With GGA-PBEsol, we obtain for In2Ga3N5 [R3m] a cell volume (hexagonal axes) of 389.4 Å³ and a number of formula units Z of 3.